DFT results

Task: estimate the DFT-r2SCAN result for Ca$_2$GeSi$_2$ (C2/m).
Answer: average Bader volume per Ca atom 14.7 Å3, average Bader volume per Ge atom 27.2 Å3 and average Bader volume per Si atom 28.3 Å3

Q: What does r²SCAN+rVV10 give for H$_2$S$_2$SeTh$_2$ (R-3m)?
A: The heat of formation is -1.7 eV atom⁻¹.

Q: What does DFT-r2SCAN give for Al$_6$NbZr (Cmmm)?
A: The mean atomic volume is 17 Å³ per atom.

Q: What does DFT-r2SCAN give for a substitutionally disordered alloy of Ba$_{0.886}$Sr$_{0.114}$O$_2$ (I4/mmm)?
A: The mean atomic volume is 16 Å³ per atom.

Q: What does PBEsol with spin–orbit coupling give for AuHf$_2$ (I4/mmm)?
A: The phonon energy at 50% accumulation of the 77 K electrical resistivity is 5.6 meV.

Q: What does DFT-r2SCAN give for AgAu$_2$Zr (Pmmn)?
A: The Bader partial charge averaged over Zr sites is 1.83 e, the Bader partial charge averaged over Ag sites is -0.11 e and the Bader partial charge averaged over Au sites is -0.86 e.

Task: estimate the r²SCAN+rVV10 result for H$_{14}$SiC$_4$N$_2$F$_6$ (P-1).
Answer: per-atom electron population of the occupied N(2p) states 4.0, occupied N 2p band centre relative to the VBM -5.31 eV, per-atom electron population of the occupied H(1s) states 0.6, occupied H 1s band centre relative to the VBM -3.89 eV, per-atom electron population of the occupied Si(3p) states 0.6 and occupied Si 3p band centre relative to the VBM -3.87 eV

Task: estimate the DFT-r2SCAN result for ordered Hf$_{0.5}$Ti$_{1.5}$Sb (Pmc2$_1$).
Answer: density of states at the Fermi energy 0.68 per eV per atom